Simulation summary

[r2SCAN] Rh2Ir3Cu (space group C2/c): real part of the dielectric constant at a wavelength of 633 nm = -30, Im(ε) at 633 nm = 34
[r2SCAN] CuPt2Hf (space group P4/mmm, tetragonal): real part of the dielectric constant at a wavelength of 633 nm = 12, Im(ε) at 633 nm = 21
[r2SCAN] Al4Ga3Nb2 (space group C2/m, monoclinic): real part of the dielectric constant at a wavelength of 633 nm = 21, Im(ε) at 633 nm = 27
[r2SCAN] In4Mg5 (space group I4/mmm, tetragonal): real part of the dielectric constant at a wavelength of 633 nm = -39, Im(ε) at 633 nm = 21
[r2SCAN] Ni5MnSb (space group P4/mmm, tetragonal): real part of the dielectric constant at a wavelength of 633 nm = -12, Im(ε) at 633 nm = 25
[r2SCAN] PtAsS (space group Pca21, orthorhombic): real part of the dielectric constant at a wavelength of 633 nm = 8.9, Im(ε) at 633 nm = 7.4
[r2SCAN] Ir2FeCr (space group Pmmm, orthorhombic): real part of the dielectric constant at a wavelength of 633 nm = -2.8, Im(ε) at 633 nm = 41
[r2SCAN] BeRh5Mg2B2 (space group P4/mbm, tetragonal): real part of the dielectric constant at a wavelength of 633 nm = -2.7, Im(ε) at 633 nm = 14
[r2SCAN] SnGa5Ti4 (space group P4/m, tetragonal): real part of the dielectric constant at a wavelength of 633 nm = 3.8, Im(ε) at 633 nm = 19
[r2SCAN] InAgCa2 (space group Pmma, orthorhombic): real part of the dielectric constant at a wavelength of 633 nm = -6.5, Im(ε) at 633 nm = 7.6
[r2SCAN] Sn2Pd9Ca (space group P4/mmm, tetragonal): real part of the dielectric constant at a wavelength of 633 nm = -7.9, Im(ε) at 633 nm = 26
[r2SCAN] IrNiLa2 (space group Amm2, orthorhombic): real part of the dielectric constant at a wavelength of 633 nm = 1.0, Im(ε) at 633 nm = 27
[r²SCAN+rVV10] NiLaCaSi (space group R3m, rhombohedral): real part of the dielectric constant at a wavelength of 633 nm = -3.3, Im(ε) at 633 nm = 11
[r²SCAN+rVV10] LaSrBa2S4 (space group P2/m, monoclinic): real part of the dielectric constant at a wavelength of 633 nm = 2.2, Im(ε) at 633 nm = 0.69
[r2SCAN] Ag2Au2Ga3 (space group C2/m): real part of the dielectric constant at a wavelength of 633 nm = -13, Im(ε) at 633 nm = 23
[r2SCAN] Pd2La3Si3 (space group Cmcm, orthorhombic): real part of the dielectric constant at a wavelength of 633 nm = 3.4, Im(ε) at 633 nm = 14
[r2SCAN] PtCo3Mn4 (space group Pmmm, orthorhombic): real part of the dielectric constant at a wavelength of 633 nm = 9.0, Im(ε) at 633 nm = 15
[r²SCAN+U] RhCrO4 (space group Cmmm, orthorhombic): real part of the dielectric constant at a wavelength of 633 nm = 3.4, Im(ε) at 633 nm = 3.9
[r2SCAN] InPd7Sb2P2 (space group I4/mmm, tetragonal): real part of the dielectric constant at a wavelength of 633 nm = -14, Im(ε) at 633 nm = 23
[r²SCAN+rVV10] Y8NTe4Se3 (space group R-3m, rhombohedral): real part of the dielectric constant at a wavelength of 633 nm = 0.54, Im(ε) at 633 nm = 8.4
[r2SCAN] Sn2Pd4Ba3 (space group C2/m, monoclinic): real part of the dielectric constant at a wavelength of 633 nm = 0.57, Im(ε) at 633 nm = 12
[r2SCAN] SrSn (space group Cmcm): real part of the dielectric constant at a wavelength of 633 nm = 12, Im(ε) at 633 nm = 19
[r2SCAN] Sc2MgGeC (space group P4/mmm): real part of the dielectric constant at a wavelength of 633 nm = 13, Im(ε) at 633 nm = 17
[r2SCAN] CuNi3Y2Ge4 (space group P-4m2, tetragonal): real part of the dielectric constant at a wavelength of 633 nm = -3.3, Im(ε) at 633 nm = 11
[r2SCAN] AlZr6Hf (space group P4/mmm, tetragonal): real part of the dielectric constant at a wavelength of 633 nm = -10, Im(ε) at 633 nm = 24
[r2SCAN] GaPtRuMg (space group F-43m, cubic): real part of the dielectric constant at a wavelength of 633 nm = 0.09, Im(ε) at 633 nm = 17
[r2SCAN] In2Ni2Ba (space group C2/m, monoclinic): real part of the dielectric constant at a wavelength of 633 nm = -6.1, Im(ε) at 633 nm = 15
[r2SCAN] Ir12Mg2Si7 (space group P-6, hexagonal): real part of the dielectric constant at a wavelength of 633 nm = 2.9, Im(ε) at 633 nm = 20
[r2SCAN] Zn3Cu4 (space group R-3, rhombohedral): real part of the dielectric constant at a wavelength of 633 nm = -17, Im(ε) at 633 nm = 1.8
[r2SCAN] In2Ag4La3 (space group C2/m, monoclinic): real part of the dielectric constant at a wavelength of 633 nm = -8.3, Im(ε) at 633 nm = 14
[r2SCAN] Nb3S4 (space group P63/m, hexagonal): real part of the dielectric constant at a wavelength of 633 nm = 9.8, Im(ε) at 633 nm = 10
[r2SCAN] Sc2NiGa8 (space group P4/mmm): real part of the dielectric constant at a wavelength of 633 nm = -0.04, Im(ε) at 633 nm = 32